Q: What does r²SCAN+rVV10 give for 1T-manganese diselenide?
A: The total magnetic moment is 3.0 μB per formula unit.

Q: What does r2SCAN give for Y4CoSn (C2/c)?
A: The magnetic moment is 0.00 μB/formula unit.

Task: estimate the r²SCAN+D3 result for C15 NbCo<sub>2</sub>.
Answer: total spin moment 3.30 μB/formula unit

Task: estimate the HSE06 result for In<sub>3</sub>TiCu<sub>2</sub>O<sub>6</sub> (No. 12) (remark: doubtful; another spin order may be lower).
Answer: magnetic moment 1.46 μB per formula unit

Q: What does HSE06 give for ScGeO<sub>3</sub> (No. 162)?
A: The total magnetic moment is 0.00 μB per formula unit.

Q: What does WC give for FePtPdNi (Pmm2) (remark: another spin order may be lower)?
A: The net moment per formula unit is 4.50 μB.

Q: What does r2SCAN give for EuPt<sub>2</sub> (No. 227)?
A: The net moment is 7.03 μB/formula unit.

Q: What does r2SCAN give for Co<sub>4</sub>AuSn<sub>5</sub> (No. 123) (remark: another spin order may be lower)?
A: The magnetic moment per formula unit is 3.86 μB.